Calculated properties

LaPdAu in P-62m, #189 by r2SCAN -> unit cell volume (Z = 3) 202.8 Å³, volume per atom 22.53 Å³
CsCP in R3m, #160 by PET-OMat-S (machine-learned potential) -> unit cell volume (hexagonal axes, Z = 3) 383.8 Å³